DFT results

formula  symmetry  theory  remark  heat of formation [eV atom⁻¹]
V5Ta3  P4/mmm  TPSS  doubtful: it includes the strain energy of another functional's geometry  0.02
Bi4MgTe7  P-3m1, No. 164  HSE06+D3  -  -0.38
CuRe2O8  P-1, No. 2  r2SCAN+U+rVV10  -  -1.58
K2B12H12  Fm-3  r2SCAN meta-GGA  -  -0.41
YSc4InN6  Pm  GGA-PBEsol  -  -1.61
Ti6Co2Zn  Immm  r2SCAN meta-GGA  -  -0.13
FeCu3Si6N6  P-31m  r2SCAN-L  -  0.64
Zr2TiN3  Immm, No. 71  r2SCAN meta-GGA  -  -1.89
EuZnGeS4  Fddd, No. 70  GGA-PBEsol  -  -0.99
Y2CuGe4O12  P-1, No. 2  r2SCAN meta-GGA  -  -2.28
BiTaO4  C2/c  r2SCANh  -  -2.37
Zr3Ta5N6  C2/m, No. 12  PET-OMat-S (machine-learned potential)  -  -1.13